First-principles data

formula, space group, functional, calculated smallest same-k valence-to-conduction gap with SOC [eV]
monoclinic HgAg2GeTe2Se2, "C2, monoclinic", r2SCAN+rVV10, 0.13
Sr2BN2I, P21/m, DFT-r2SCAN, 3.17